NaSr₂(SO₄)(SeO₄)(OH) (P3₁21, no. 152)
functional: r2SCAN
mass density: 3.73 g/cm^3
cohesive energy per atom: 4.51 eV atom⁻¹

Ba₂CrO₄ (Pnma, no. 62)
functional: r²SCAN+U
Vzz(Cr): 1.27 ×10²¹ V/m²
(Vxx − Vyy)/Vzz at the Cr site: 0.08
magnitude of the Cr quadrupole coupling constant: 4.59 MHz
highest ν_NQR(Cr): 2.30 MHz

TaAl₂ (Pnma, no. 62)
functional: the Boltzmann equation for a metal (on r²SCAN's electron-phonon coupling, with PBEsol's spin-orbit correction)
electron mean free path λ at 300 K (r2SCAN, with any SOC correction): 6.7 nm
intrinsic (phonon-limited) resistivity ρ at 300 K: 28.31 μΩ·cm
300 K resistivity of 8-nm-wide square nanowires from r2SCAN, corrected for spin-orbit interaction where applicable: 41.4 μΩ·cm
electron transport relaxation time τtr at 300 K (Drude model, r2SCAN, incl. any SOC correction): 12.0 fs
resistivity anisotropy ρ_max/ρ_min (r2SCAN, with any spin-orbit correction): 1.82
ρph(300 K) along the best-conducting direction (r2SCAN, SOC-corrected where applicable): 23.01 μΩ·cm

VMo3Cr4 (Pmmm)
functional: r²SCAN + SOC
magnetic anisotropy constant K: 0.035 MJ/m³
magnetic anisotropy energy (MAE): 0.0047 meV per magnetic atom
magnetic polarization J (spin only): 0.11 T